Computed values

| Compound | Symmetry | Method | Result |
|---|---|---|---|
| hexagonal Lu3 N1 Te3 | No. 189 | GGA-PBEsol | unit cell volume 180.3 Å³; number of formula units Z 1 |
| 1T-HfS₂ | No. 164 | PBE+D3(BJ) | unit cell volume (Z = 1) 64.54 Å³; volume per atom 21.51 Å³ |
| rhombohedral Ge2 Nb1 Sb1 | No. 160 | GGA-PBEsol | unit cell volume (hexagonal axes, 12 atoms) 241.2 Å³; volume per atom 20.10 Å³ |
| CuAu-ordered Ga2AsSb | P-4m2 | PBE+D3 | unit cell volume 105.6 Å³; number of formula units Z 1 |
| rhombohedral As1 Bi2 Sb1 | No. 160 | r²SCAN+rVV10 | unit cell volume (hexagonal axes, 12 atoms) 383.4 Å³; volume per atom 31.95 Å³ |
| hexagonal P4 S1 Ti2 | No. 187 | PW91 | unit cell volume 154.5 Å³; number of formula units Z 1 |
| hexagonal C1 Cu1 N1 O1 | No. 186 | r²SCAN+D3(BJ) | unit cell volume (Z = 2) 94.82 Å³ |
| hexagonal Si1 Sn1 | No. 187 | r²SCAN | unit cell volume 108.5 Å³; number of formula units Z 2; volume per atom 27.12 Å³ |